First-principles data

compound & space group & system & theory & remark & magnetization M [Bohr magnetons per atom] \\
\hline
AuTaTi$_{2}$C & P4/mmm, no. 123 & - & r²SCAN & - & 0.19 \\
Au17InAl18S36 & Amm2 & - & B3LYP & - & 0.00 \\
ZnVGd$_{2}$As$_{2}$O$_{2}$ & P$\bar{4}$m2, no. 115 & - & r²SCAN & - & 0.37 \\
Yb-124 (Cu$_{4}$YbBa$_{2}$O$_{8}$) & - & - & r²SCAN & - & 0.00 \\
PaGe$_{2}$ & Fddd, no. 70 & - & r²SCAN & the magnetic order is undecided & 0.11 \\
Be$_{2}$MgTe$_{3}$ & Cmc2$_{1}$, no. 36 & - & r2SCAN+rVV10 & - & 0.00 \\
Hg$_{2}$OCl$_{2}$ & P$\bar{1}$, no. 2 & - & r2SCAN+D4 & - & 0.00 \\
Zr$_{2}$CuN$_{3}$ & P$\bar{6}$m2, no. 187 & - & r²SCAN & - & 0.00 \\
NpBaTlS$_{4}$ & I4mm, no. 107 & - & r2SCAN+rVV10 & - & 0.00 \\
OsTh$_{2}$Te & R$\bar{3}$m, no. 166 & - & r2SCAN+rVV10 & - & 0.00 \\
CaBiMn2O6 & Pmn21 & - & r2SCAN+U & - & 0.70 \\
Fr3RhF7 & P4/mbm & - & r²SCAN & - & 0.09 \\
InPtMg & F$\bar{4}$3m, no. 216 & - & r²SCAN & - & 0.00 \\
Ga$_{3}$Co$_{7}$Cr$_{4}$ & R$\bar{3}$m, no. 166 & - & r²SCAN & the magnetic order is undecided & 0.87 \\
Ni$_{7}$Ag & P4/mmm, no. 123 & cell parameters taken from AgCu$_{7}$ & rVV10+SOC & - & 0.51 \\
Rh$_{3}$Mg$_{2}$La$_{3}$ & P6$_{3}$/mcm, no. 193 & - & r²SCAN & - & 0.08 \\